Simulation summary

Task: estimate the r2SCAN result for LiYW2O8 (P2).
Answer: formation energy -2.73 eV/atom

Task: estimate the r2SCAN result for ZnB₂O₄ (P2₁/c, monoclinic).
Answer: formation energy -2.31 eV/atom

Q: What does r2SCAN give for Na3V4O8 (Pmm2)?
A: The formation energy is -2.45 eV/atom.

Task: estimate the PBE result for elpasolite Cs₂LiLaCl₆.
Answer: formation energy -2.18 eV/atom

Task: estimate the PBEsol result for ordered Sc₀.₅Ga₀.₅N (R3̄m, rhombohedral).
Answer: formation energy -1.12 eV/atom

Q: What does r2SCAN give for La₂BN₄ (C2/m, monoclinic)?
A: The formation energy is -1.28 eV/atom.

Q: What does r²SCAN+rVV10 give for TiCCl₄F₄ (P1̄, triclinic)?
A: The formation energy is -1.93 eV/atom.

Task: estimate the r²SCAN+rVV10 result for NbSbO4 (Cc).
Answer: formation energy -2.34 eV/atom

Q: What does r2SCAN give for YNi₂B₃ (I4/mmm, tetragonal)?
A: The formation energy is -0.43 eV/atom.

Q: What does PBEsol give for L21-Ni₂TiAl?
A: The formation energy is -0.64 eV/atom.

Task: estimate the r²SCAN+rVV10 result for Mg₂MnAs₂ (P3̄m1, trigonal).
Answer: formation energy -0.56 eV/atom

Task: estimate the r²SCAN+rVV10 result for rock-salt LaAs (Fm-3m).
Answer: formation energy -1.84 eV/atom
Experiment gives it a formation enthalpy of -73 kcal/mol (NaCl structure).

Task: estimate the r2SCAN result for SrTiO3 (R-3c).
Answer: formation energy -3.45 eV/atom
In experiments on SrTiO3 (cubic, Pm-3m), the formation enthalpy is -1670.7 kJ/mol (298 K).

Task: estimate the r²SCAN+U result for BaNiSi₂O₆ (C2/c, monoclinic).
Answer: formation energy -2.82 eV/atom

Q: What does r2SCAN give for NaMn₃O₆ (Cmcm, orthorhombic)?
A: The formation energy is -2.05 eV/atom.

Q: What does r2SCAN give for BaLaAlTiO₆ (F4̄3m, cubic)?
A: The formation energy is -3.46 eV/atom.

Task: estimate the r2SCAN result for AgSbO₃ (R3̄c, rhombohedral).
Answer: formation energy -1.06 eV/atom

Q: What does r²SCAN+rVV10 give for LiAgI₂ (P4̄m2, tetragonal)?
A: The formation energy is -0.80 eV/atom.

Q: What does r²SCAN+rVV10 give for CuCoTe₄ (P2₁/c, monoclinic)?
A: The formation energy is -0.10 eV/atom.

Q: What does r²SCAN+rVV10 give for LiSrVO₄ (P6₃, hexagonal)?
A: The formation energy is -2.86 eV/atom.

Q: What does r2SCAN give for Mg₃TeS₂ (Cmc2₁, orthorhombic)?
A: The formation energy is -1.44 eV/atom.

Task: estimate the r²SCAN+rVV10 result for CaCdBi₂ (I4/mmm, tetragonal).
Answer: formation energy -0.51 eV/atom

Q: What does r²SCAN+U+rVV10 give for CsWCl₄ (Cmcm, orthorhombic)?
A: The formation energy is -1.42 eV/atom.

Q: What does r2SCAN give for PbBiO₂I (Cmcm, orthorhombic)?
A: The formation energy is -1.23 eV/atom.

Task: estimate the r2SCAN result for YGe₂ (Cmcm, orthorhombic).
Answer: formation energy -0.66 eV/atom

Task: estimate the r2SCAN result for Pd3Tl7 (P63mc).
Answer: formation energy -0.09 eV/atom

Task: estimate the r2SCAN result for PmAg₄Zn₂ (I4/mmm, tetragonal).
Answer: formation energy -0.20 eV/atom

Task: estimate the r2SCAN result for BaMgSi (P6₃/mmc, hexagonal).
Answer: formation energy -0.38 eV/atom

Q: What does r2SCAN give for LiLa₂Mg₃ (P6₃/mmc, hexagonal)?
A: The formation energy is -0.08 eV/atom.

Q: What does r²SCAN+rVV10 give for BeCO₃ (Cc, monoclinic)?
A: The formation energy is -2.01 eV/atom.
In the lab, BeCO3 (phase not stated) shows a formation enthalpy of -234.6 kcal/mol (298 K).

Task: estimate the PBEsol result for IrAl₂Ge₃ (I4cm, tetragonal).
Answer: formation energy -0.13 eV/atom

Task: estimate the PBEsol result for MgCoAs (Pnma, orthorhombic).
Answer: formation energy -0.43 eV/atom